DFT results

Task: estimate the r2SCAN+rVV10 result for amorphous zinc tin oxide (Sn/(Zn+Sn) = 0.3) (remark: a learned potential made the glass).
Answer: electronic dielectric constant 4.31 and static dielectric constant 14.8

Q: What does r2SCAN+rVV10 give for a-HfSiZrOx (Hf:Si:Zr = 47:31:22) (remark: a learned potential made the glass)?
A: The electronic dielectric constant is 3.71 and the static dielectric constant is 13.9.

Q: What does r2SCAN+rVV10 give for a-Al0.61Si0.26Ta0.13Ox (remark: a learned potential made the glass)?
A: The electronic dielectric constant is 2.84 and the static dielectric constant is 7.97.

Q: What does r2SCAN+rVV10 give for a-Ge0.47Se0.34In0.19 (remark: a learned potential made the glass)?
A: The electronic dielectric constant is 20.8 and the static dielectric constant is 33.8.

Q: What does r2SCAN+rVV10 give for amorphous Ta37Hf35Ge22W6 oxide (remark: a learned potential made the glass)?
A: The electronic dielectric constant is 3.86 and the static dielectric constant is 15.8.

Task: estimate the r2SCAN+rVV10 result for a-Si0.77P0.23Ox (remark: a learned potential made the glass).
Answer: electronic dielectric constant 2.23 and static dielectric constant 4.22

Q: What does r2SCAN+rVV10 give for a-Ti0.75Ta0.25Ox (remark: a learned potential made the glass)?
A: The electronic dielectric constant is 5.20 and the static dielectric constant is 27.0.

Task: estimate the r2SCAN+rVV10 result for a-Si0.71P0.15Zr0.14Ox (remark: a learned potential made the glass).
Answer: electronic dielectric constant 2.43 and static dielectric constant 5.28

Task: estimate the r2SCAN+rVV10 result for amorphous lithium-niobium-oxygen (20 at.% Li, 20 at.% Nb and 60 at.% O) (remark: a learned potential made the glass).
Answer: electronic dielectric constant 3.78 and static dielectric constant 16.5

Q: What does r2SCAN+rVV10 give for amorphous Al72Zr28 oxide (remark: a learned potential made the glass)?
A: The electronic dielectric constant is 3.41 and the static dielectric constant is 12.9.

Q: What does r2SCAN+rVV10 give for a-Ta0.5Ba0.3Al0.2Ox (remark: a learned potential made the glass)?
A: The electronic dielectric constant is 3.48 and the static dielectric constant is 13.3.

Task: estimate the r2SCAN+rVV10 result for amorphous germanium-tellurium-selenium (10 at.% Ge, 10 at.% Te and 80 at.% Se) (remark: a learned potential made the glass).
Answer: electronic dielectric constant 8.04 and static dielectric constant 11.8

Q: What does r2SCAN+rVV10 give for amorphous silicon lanthanum oxynitride (Si0.63La0.37O0.558N0.838) (remark: a learned potential made the glass)?
A: The electronic dielectric constant is 4.27 and the static dielectric constant is 15.7.

Task: estimate the r2SCAN+rVV10 result for a-Ti0.73Ta0.14Zn0.13Ox (remark: a learned potential made the glass).
Answer: electronic dielectric constant 5.25 and static dielectric constant 28.7

Task: estimate the r2SCAN+rVV10 result for a-Al0.51Ta0.49Ox (remark: a learned potential made the glass).
Answer: electronic dielectric constant 3.51 and static dielectric constant 12.7

Task: estimate the r2SCAN+rVV10 result for amorphous indium gallium zinc oxide (Ga/(In+Ga+Zn) = 0.16, Zn/(In+Ga+Zn) = 0.13) (remark: a learned potential made the glass).
Answer: electronic dielectric constant 4.43 and static dielectric constant 16.5

Q: What does r2SCAN+rVV10 give for a-SiH (atomic ratio Si:H = 51:49, 1.760 g/cc) (remark: a learned potential made the glass)?
A: The electronic dielectric constant is 7.43 and the static dielectric constant is 9.12.

Task: estimate the r2SCAN+rVV10 result for amorphous Si68Zn32 oxide (remark: a learned potential made the glass).
Answer: electronic dielectric constant 2.49 and static dielectric constant 5.55

Q: What does r2SCAN+rVV10 give for a-As0.43S0.4Se0.17 (remark: a learned potential made the glass)?
A: The electronic dielectric constant is 7.15 and the static dielectric constant is 10.9.

Q: What does r2SCAN+rVV10 give for glassy Si$_{36.6}$Ca$_{2.8}$O$_{29.7}$N$_{30.9}$ (remark: a learned potential made the glass)?
A: The electronic dielectric constant is 3.10 and the static dielectric constant is 6.72.

Q: What does r2SCAN+rVV10 give for a-SiCNH (atomic ratio Si:C:N:H = 47:30:17:6, 2.497 g/cc) (remark: a learned potential made the glass)?
A: The electronic dielectric constant is 6.46 and the static dielectric constant is 10.5.

Task: estimate the r2SCAN+rVV10 result for amorphous La50Hf28Nb22 oxide (remark: a learned potential made the glass).
Answer: electronic dielectric constant 4.28 and static dielectric constant 25.2

Task: estimate the r2SCAN+rVV10 result for amorphous In76Sn17Hf7 oxide (remark: a learned potential made the glass).
Answer: electronic dielectric constant 4.39 and static dielectric constant 16.8

Task: estimate the r2SCAN+rVV10 result for a-Ta0.59Al0.41Ox (remark: a learned potential made the glass).
Answer: electronic dielectric constant 3.65 and static dielectric constant 12.7